Simulation summary

We ran DFT-PBEsol on rhombohedral tetraindium tritelluride (R-3m) and found that its conventional cell volume (hexagonal axes, 21 atoms) is 619.6 Å³.

When Ca2Ac3NpN6 (P-1) is calculated with DFT-r2SCAN, the conventional cell volume is 215.6 Å³, the number of formula units Z is 1 and the volume per atom is 17.97 Å³.